Simulation summary

At the PBE force theorem, Monte Carlo level, CoMnSi2N4 in P2_1, No. 4 (transition: Néel) shows a Néel temperature from the magnetic force theorem of 401 K.